At the DFT-r2SCAN level, HfTi2Ge (space group Cmcm, No. 63) shows a total magnetic moment of 0.00 μB/formula unit. At the r2SCAN+rVV10 level, perovskite TmCoO3 (remark: 4f moments left out) shows a total magnetic moment of 0.00 μB/formula unit. According to DFT-r2SCAN, CsKPtAs2 (space group Cmcm, No. 63) has a total magnetic moment of 0.00 μB/formula unit. At the vdW-DF3-opt2 level, PbSe (space group Cmcm, No. 63) shows a total magnetic moment of 0.00 μB/formula unit. According to DFT-r2SCAN, ScNb3WSe8 (space group P6_3/mmc, No. 194) has a total magnetic moment of 0.00 μB/formula unit. At the DFT-r2SCAN level, Gd3GaO6 (space group R3, No. 146) (remark: another spin order may be lower) shows a total magnetic moment of 21.0 μB/formula unit. At the r2SCAN+rVV10 level, CoSb2Te5 (space group P-1, No. 2) shows a total magnetic moment of 0.00 μB/formula unit. According to DFT-r2SCAN, Li7Sm2Os (space group P4/mmm, No. 123) (remark: 4f moments left out) has a total magnetic moment of 0.00 μB/formula unit.